Compound & Space group & Method & ΔE(VB1–VB2) [eV] \\
\hline
HfTiSnO$_6$ & P4$_2$nm & r2SCAN & 0.29 \\